Simulation summary

Formula, Symmetry, System, Method, Remark, Surface ionization energy [eV]
As1 Cd1 In1 Te1, R3m, (11-20) surface plane, DFT (r2SCAN), -, 5.30
Fe1 Mg2 Nb1 O6, R3, "(11-20) surface plane, outermost layer O, subsurface O, O and Mg2FeNb, from the bulk band edges", r2SCAN+U, -, 7.18
Cs1 Lu1 Nb2 O8 Rb2, P-3m1, (0001) surface plane, DFT (r2SCAN), -, 6.15
Ba4 O1 P2, Cmce, "(110) surface plane, outermost layer Ba, subsurface Ba and P, from the bulk band edges", hybrid DFT (HSE06), -, 2.60
half-Heusler ErPdSb, -, (100) surface plane, DFT (r2SCAN), 4f levels left out, 3.59
Ba1 Ca2 Ge3 O9, P-1, "(010) surface plane, outermost layer O, subsurface O, Ba, Ge and O, from the bulk band edges", DFT (r2SCAN), -, 6.77
orthorhombic LaYO3, -, "(001) surface plane, 8.8 Å film", DFT (r2SCAN), -, 5.31
Ba2 N1 O3 Ta1, Cmcm, "(011) surface plane, outermost layer Ba2 N1 O3 Ta1, subsurface Ba2 N1 O3 Ta1, from the bulk band edges", DFT (r2SCAN), -, 3.27
EuBi2O4I, P4/mmm, "(001) surface, ending in half a plane of I over Bi, from the bulk band edges", DFT (r2SCAN), -, 6.81
Ba1 O3 Ti1, C2/c, "(001) surface plane, 5.9 Å film", DFT-PBEsol, -, 5.56
In1 Li1 O7 P2, P21, "(001) surface plane, outermost layer half a plane of O, subsurface PO, half a plane of O and O, from the bulk band edges", hybrid DFT (HSE06), -, 11.32
Ca2 Nb2 O7, P21, "(10-1) surface plane, outermost layer O, subsurface O and Ca, from the bulk band edges", hybrid DFT (HSE06), -, 7.66